Task: estimate the r2SCAN result for Na4WO5 (P21/c).
Answer: ρ 5.03 g cm⁻³, formation energy ΔE$_{cp}$ relative to the most competing phases -136 meV per atom and atomization energy per atom 4.83 eV/atom